Computed values

[rVV10] TiW3S5Te3 in P3m1: cell volume = 258.3 Å³, number of formula units Z = 1
[r2SCAN meta-GGA] NiAg8In5 in Amm2, no. 38: cell volume = 520.3 Å³, number of formula units Z = 2
[r2SCAN meta-GGA] rhombohedral Ca3SiO5 in R3m: cell volume (hexagonal axes, 81 atoms) = 1103 Å³, volume per atom = 13.62 Å³
[r2SCAN meta-GGA] Li-exchanged natrolite (Li2Al2Si3O10·2H2O): cell volume (Z = 8) = 2109 Å³
[r2SCAN meta-GGA] TaNiAs2 in Pnma, no. 62: cell volume = 245.8 Å³, number of formula units Z = 4
[GGA-PBEsol] Ga2AlB2N5 in R3m: cell volume (hexagonal axes, Z = 3) = 269.3 Å³, volume per atom = 8.977 Å³
[LAK] Sc2ZnIn in Fm-3m, no. 225: cell volume (Z = 4) = 344.4 Å³
[DFT-LDA] InSnTe in R-3m: cell volume (hexagonal axes) = 621.5 Å³, number of formula units Z = 6, volume per atom = 34.53 Å³
[optB88-vdW] PtGeTe in P2_13, no. 198: cell volume = 264.0 Å³, number of formula units Z = 4
[GGA-PBEsol] BaSr5Sn2Te8 in Amm2, no. 38: cell volume (32 atoms) = 1153 Å³
[DFT-LDA] ZrI5 in Cmcm: cell volume = 856.5 Å³, number of atoms in the cell = 24
[r2SCAN meta-GGA] Au2CdSiSe3Te in Cm, no. 8: cell volume (Z = 2) = 423.2 Å³
[PET-OMat-S (machine-learned potential)] In3AlN3P in P3m1, no. 156: cell volume = 136.8 Å³, number of formula units Z = 1
[r2SCANh] β-Fe2O(PO4): cell volume = 355.5 Å³, number of atoms in the cell = 32
[PET-OMAD-S (machine-learned potential)] SbAlP2 in R3m, no. 160: cell volume (hexagonal axes, Z = 3) = 302.9 Å³
[optPBE-vdW] Pd9InSn2 in P-3m1, no. 164: cell volume (12 atoms) = 200.1 Å³, volume per atom = 16.67 Å³
[HSE06 hybrid DFT] Ba2YTaO6 in I4/m: cell volume (Z = 2) = 299.6 Å³
[GGA-PBEsol] Sr2ZrRuO6 in I4/m: cell volume (20 atoms) = 256.5 Å³, volume per atom = 12.82 Å³
[r2SCAN meta-GGA] La2OsRhSi4 in Amm2: cell volume = 305.3 Å³, number of atoms in the cell = 16
[GGA-PBEsol] VGe2Sb in R3m, no. 160: cell volume (hexagonal axes, 12 atoms) = 229.8 Å³
[r2SCAN meta-GGA] InCu3O2 in Cmce, no. 64: cell volume (24 atoms) = 380.4 Å³, volume per atom = 15.85 Å³
[r2SCAN+D3(BJ)] C6H4BrN3 in Fdd2, no. 43: cell volume (224 atoms) = 2677 Å³
[RPBE] HfZrTi2Si4 in Pm: cell volume = 132.8 Å³, number of formula units Z = 1
[r2SCAN meta-GGA] CuIn8(PF6)7F6 in P1: cell volume (Z = 1) = 1008 Å³
[MACE-MPA-0 (machine-learned potential)] HgMnS2 in P3m1, no. 156 (remark: not the ground state): cell volume (Z = 1) = 98.84 Å³, volume per atom = 24.71 Å³
[DFT-LDA] Ni3S2 (nickel subsulfide) in R32, no. 155: cell volume (hexagonal axes) = 187.1 Å³, number of formula units Z = 3
[HSE06 hybrid DFT] KNaCdSnS4 in I-4, no. 82: cell volume = 437.6 Å³, number of formula units Z = 2
[vdW-DF3-opt2] Ti2SiGeTe2 in P-4m2 (remark: doubtful: it relaxed to a cell whose proportions differ from the given one's by over 8%): cell volume = 121.2 Å³, number of formula units Z = 1
[MACE-MPA-0 (machine-learned potential)] RbGaGeBrCl5 in P1: cell volume = 296.5 Å³, number of formula units Z = 1, volume per atom = 32.94 Å³
[MACE-MPA-0 (machine-learned potential)] MnNiO2 in I4_1/amd, no. 141: cell volume (16 atoms) = 169.8 Å³
[revTPSS] Al3N2P in P3m1: cell volume = 159.8 Å³, number of atoms in the cell = 12
[r2SCAN meta-GGA] AgRhS2 in R-3m: cell volume (hexagonal axes) = 231.5 Å³, number of atoms in the cell = 12